DFT results

When ZnTe, doped with 10^15.2 cm⁻³ Li, grown at 800 °C with anion share 1 and 10^−1 bar of hydrogen, annealed at 500 °C is calculated with VASP (PBEsol with hybrid band edges), the log10 of the solubility per cm³ is 20.68 and the supersaturation is -1.21 eV.
We ran VASP (PBEsol with hybrid band edges) on MoTe2 grown in a hydrogen ambient (10^−4 bar, 720 °C, anion share 1) with Ti at a doping level of 10^16.6 cm⁻³ and given a post-growth anneal at 600 °C and found that its log10 of the solubility per cm³ is 19.20 and its supersaturation is -0.655 eV.
We ran VASP (PBEsol with hybrid band edges) on 30% CuGaSe2-alloyed CuInSe2:Zn (N_Zn = 10^20.4 cm⁻³, T_growth = 900 °C, anion share = 1, Cu share = 1) (remark: a lower limit) and found that its log10 of the solubility per cm³ is 21.50.